First-principles data

glassy B40Ta5W55 | r²SCAN (remark: a learned potential made the glass) | electronic density of states at the Fermi energy 0.39 per eV per atom | Sommerfeld constant from the bare density of states 1.12 ×10⁻⁴ k_B/K per atom
orthorhombic CeSm3N4 (Cmmm) | r²SCAN | DOS at EF 0.47 per eV per atom | γ_band 8.88 mJ/(mol K²) | density 8.33 g/cc | M_tot (excl. Sm 4f) 0.00 μB per formula unit
glassy Mo68Si6Ta26 | r²SCAN (remark: a learned potential made the glass; some cells are partly ordered) | electronic density of states at the Fermi energy 0.78 per eV per atom | Sommerfeld constant from the bare density of states 2.2 ×10⁻⁴ k_B/K per atom
amorphous W78Ca22 | r²SCAN (remark: a learned potential made the glass; the alloy has partly unmixed) | electronic density of states at the Fermi energy 0.77 per eV per atom | Sommerfeld constant from the bare density of states 2.2 ×10⁻⁴ k_B/K per atom
glassy B27Ta15W58 | r²SCAN (remark: a learned potential made the glass) | electronic density of states at the Fermi energy 0.45 per eV per atom | Sommerfeld constant from the bare density of states 1.3 ×10⁻⁴ k_B/K per atom
glassy Ni66P7Si27 | r²SCAN (remark: a learned potential made the glass; some cells are partly ordered) | electronic density of states at the Fermi energy 0.43 per eV per atom | Sommerfeld constant from the bare density of states 1.2 ×10⁻⁴ k_B/K per atom
glassy Mg12Ni69Si19 | r²SCAN (remark: a learned potential made the glass) | electronic density of states at the Fermi energy 0.66 per eV per atom | Sommerfeld constant from the bare density of states 1.8 ×10⁻⁴ k_B/K per atom
monoclinic Sr2CoRhO6 (C2/m) | r²SCAN+U | DOS at EF 0.23 per eV per atom | γ_band 5.4 mJ/(mol K²) | density 6.03 g/cc
glassy P5Si28Ti16Zr51 | r²SCAN (remark: a learned potential made the glass) | electronic density of states at the Fermi energy 0.78 per eV per atom | Sommerfeld constant from the bare density of states 2.2 ×10⁻⁴ k_B/K per atom
amorphous Ni50W28B22 | r²SCAN (remark: a learned potential made the glass) | electronic density of states at the Fermi energy 0.64 per eV per atom | Sommerfeld constant from the bare density of states 1.8 ×10⁻⁴ k_B/K per atom
monoclinic Ce4CI2Br3 (C2/m) | r²SCAN+U | DOS at EF 0.39 per eV per atom | γ_band 9.1 mJ/(mol K²) | density 5.54 g/cc | D(EF) with spin-orbit interaction 0.38 per eV per atom
amorphous Ni50W24Ir14B12 | r²SCAN (remark: a learned potential made the glass) | electronic density of states at the Fermi energy 0.75 per eV per atom | Sommerfeld constant from the bare density of states 2.2 ×10⁻⁴ k_B/K per atom
glassy Mo27Pd14Ti59 | r²SCAN (remark: a learned potential made the glass) | electronic density of states at the Fermi energy 1 per eV per atom | Sommerfeld constant from the bare density of states 2.9 ×10⁻⁴ k_B/K per atom